DFT results

r2SCAN gives tetragonal Zr2FePdCu2In2 (P-4m2) a ΔE_hull of 54 meV per atom, an E_coh of 4.44 eV per atom, a DOS at EF of 0.48 per eV per atom, a Sommerfeld parameter γ from the bare DOS at EF of 9.12 mJ/(mol K²) and a crystallographic density Dx of 8.70 g/cm³.
r2SCAN predicts that hexagonal PtIn (P63/mmc) has a ΔE_hull of 0.0 meV per atom, an E_coh of 4.67 eV per atom, a DOS at EF of 0.30 per eV per atom, a Sommerfeld parameter γ from the bare DOS at EF of 1.42 mJ/(mol K²), a crystallographic density Dx of 12.66 g/cm³ and a formation energy with SOC of -0.590 eV per atom.
r2SCAN gives tetragonal Sr2PdCu4Si3 (P-4m2) a ΔE_hull of 114 meV per atom, an E_coh of 4.06 eV per atom, a DOS at EF of 0.40 per eV per atom, a Sommerfeld parameter γ from the bare DOS at EF of 9.3 mJ/(mol K²) and a crystallographic density Dx of 5.88 g/cm³.
PBEsol predicts that tetragonal Al2BP3 (I-4m2) has a frequency of the lowest Γ-point optical mode (negative values denote imaginary frequencies) of 117.5 cm^-1, a directionally averaged linear coefficient of thermal expansion (CTE) at 300 K of 3.308 ppm/K, a Grüneisen coefficient at a temperature of 300 K of 0.545, a Cp at 300 K of 116.94 J/(mol K) and a S_298.15 of 109.98 J/(mol K).
r2SCAN predicts that hexagonal YPt2Sn (P63/mmc) has a phonon entropy Sph(50 K) of 24.0 J/(mol K), a phonon entropy Sph(100 K) of 68.0 J/(mol K), a phonon entropy Sph(200 K) of 128.4 J/(mol K), a phonon entropy Sph(298 K) of 166.4 J/(mol K), a phonon entropy Sph(600 K) of 235.2 J/(mol K) and a phonon entropy Sph(1000 K) of 286.0 J/(mol K).
r2SCAN gives cubic Ti4Pt4SnSi3 (P-43m) a directionally averaged linear coefficient of thermal expansion (CTE) at 300 K of 6.605 ppm/K, a Grüneisen coefficient at a temperature of 300 K of 1.602, a Cp at 300 K of 273.1 J/(mol K) and a S_298.15 of 333.2 J/(mol K).
r2SCAN+rVV10 predicts that orthorhombic TlTh2Se6 (Immm) has a ΔE_hull of 3 meV per atom, an E_coh of 4.95 eV per atom, a DOS at EF of 0.08 per eV per atom, a Sommerfeld parameter γ from the bare DOS at EF of 1.71 mJ/(mol K²), a crystallographic density Dx of 7.40 g/cm³ and a formation energy with SOC of -1.461 eV per atom.
PBEsol+DMFT predicts that tetragonal HfNbAg (P4/nmm) has a γel of 5.763 mJ/(mol K²).